DFT results

At the r²SCAN+rVV10 level, La$_3$CuGeSe$_7$ in #173 shows a normalized first moment of the occupied Ge 4s projected density of states about the VBM of -9.66 eV, a Ge 4p electron count per atom (filled states) of 2.3, a Se 4p electron count per atom (filled states) of 4.6 and a normalized first moment of the occupied Se 4p projected density of states about the VBM of -2.35 eV.
According to r2SCAN meta-GGA, SrAg2GeS4 in I222 has a bulk modulus of 48 GPa.
At the mBEEF level, CrPt in #123 (-1% strain applied along the [001] axis) shows a DOS within ~0.4 eV of E$_F$ of 0.995 states/eV per atom, a max. atomic spin moment m$_s$ of 2.846 μ_B, a strain energy of 1.456 meV/atom and a longitudinal stress in uniaxial tension (+) or compression (−) of -3.063 GPa. In the lab, unstrained CrPt (CuAu (L1_0) type, P4/mmm) shows an ordered moment of 2.24 μB (for Cr, 298 K, neutron diffraction).
At the r2SCAN meta-GGA level, the Mn$_6$AlGe (112) surface in #123 shows a work function φ of 4.52 eV.